{"compound": "YAl₃O₆", "space_group": "C2/c", "method": "DFT-r2SCAN", "unit cell volume (40 atoms) [Å³]": 426.4, "volume per atom [Å³]": 10.66}
{"compound": "Sc₂ZrTi₃Mn₂P₄", "space_group": "Cm", "method": "SevenNet-l3i5 (machine-learned potential)", "unit cell volume [Å³]": 733.9, "number of atoms in the cell": 48, "volume per atom [Å³]": 15.29}
{"compound": "silver tetraiodomercurate(II) (Ag₂HgI₄)", "space_group": "P4̄2m", "method": "r²SCAN+rVV10", "unit cell volume [Å³]": 256.5, "number of formula units Z": 1}
{"compound": "ZrMnGeH", "space_group": "P4/nmm", "method": "DFT-r2SCAN", "unit cell volume [Å³]": 102.1, "number of atoms in the cell": 8}
{"compound": "Na₆CeO₅", "space_group": "I4mm", "method": "r²SCAN+rVV10", "unit cell volume (Z = 2) [Å³]": 335.3, "volume per atom [Å³]": 13.97}
{"compound": "Hf6CN5", "space_group": "C2/m", "method": "DFT-PBEsol", "unit cell volume [Å³]": 275.4, "number of atoms in the cell": 24}
{"compound": "bcc tantalum metal", "method": "r²SCAN+SOC", "unit cell volume [Å³]": 36.12, "number of atoms in the cell": 2}
{"compound": "copper iron selenide (CuFeSe₂)", "space_group": "P4̄2m", "method": "HSEsol", "unit cell volume (8 atoms) [Å³]": 172.4}
{"compound": "Sc₃GaGe", "space_group": "Pm3̄m", "method": "rev-vdW-DF2", "unit cell volume [Å³]": 124.9, "number of atoms in the cell": 5}
{"compound": "InGaAlSb₃", "space_group": "Imm2", "method": "PET-OMat-S (machine-learned potential)", "unit cell volume (Z = 2) [Å³]": 386.2, "volume per atom [Å³]": 32.18}
{"compound": "TiNbSi4", "space_group": "F222", "method": "DFT-PBEsol", "unit cell volume [Å³]": 339.1, "number of formula units Z": 4, "volume per atom [Å³]": 14.13}
{"compound": "Cd2SnPbP4", "space_group": "I-4", "method": "DFT-PBEsol", "unit cell volume [Å³]": 413.0, "number of atoms in the cell": 16, "volume per atom [Å³]": 25.82}
{"compound": "potassium beryllium fluoroborate (KBe₂(BO₃)F₂)", "space_group": "R32", "method": "DFT-r2SCAN", "unit cell volume (hexagonal axes) [Å³]": 314.3, "number of formula units Z": 3}
{"compound": "Sn3Ge", "space_group": "P-4m2", "method": "r²SCAN+rVV10", "unit cell volume [Å³]": 126.7, "number of atoms in the cell": 4}
{"compound": "W₆PdIr", "space_group": "Pm3̄", "method": "vdW-DF-C09", "unit cell volume (8 atoms) [Å³]": 124.1}
{"compound": "molybdenum monoboride (MoB)", "space_group": "Fm3̄m", "method": "DFT-r2SCAN", "unit cell volume (Z = 4) [Å³]": 88.00}